Formula  Symmetry  Method  E(VB) − E(VB−1) [eV]
YAg3Co4O12  Im-3, no. 204  r2SCAN+U  0.05